DFT results

Within r2SCAN, the RhSi3P3 (100) surface (space group P2_1) (outermost layer a half-occupied layer of Si, subsurface P, P, Si and Si, from the bulk band edges) is found to have a surface electron affinity of 4.1 eV.
the Ga2Ru (010) surface (space group Fddd) (outermost layer Ga, subsurface Ru, from the bulk band edges) was studied in HSE06, where its surface electron affinity equals 4.0 eV.
Within r2SCAN, the (010) surface of GaSbO4 (space group Cmmm) (ending in O over GaSbO2, from the bulk band edges) is found to have a surface electron affinity of 6.2 eV.
A sheet of BiIn2SbTe6 was studied in HSE06 (remark: doubtful), where its electron affinity equals 4.6 eV.
The (111) surface of Cu6Fe2SnS8 (space group P-4m2) (ending in Cu4FeS4 over Cu2FeSnS4, from the bulk band edges) was studied in r2SCAN, where its surface electron affinity equals 5.1 eV.
the BaAs2O6 (010) surface (space group C2/c) (outermost layer 2 O, subsurface As, from the bulk band edges) was studied in r2SCAN, where its surface electron affinity equals 4.5 eV.
The (110) surface of Ba2ZnSi2O7 (space group C2/c) (ending in O over O and Si, from the bulk band edges) was studied in HSE06, where its surface electron affinity equals 1.7 eV.
Within HSE06, a (110)-oriented surface of high-temperature clinoenstatite (MgSiO3) (space group C2/c) (outermost layer O, subsurface Mg, from the bulk band edges) is found to have a surface electron affinity of 2.2 eV.